Simulation summary

Crystal & Space group & Case & Theory & Universal-potential MD activation energy Q for copper diffusion in the ideal crystal [eV] \\
\hline
Cu5Zn2Sc2S8 & Pm & element: Cu, temperature: 600, vacancies: 0 & PET-MAD, by classical dynamics & 0.28 \\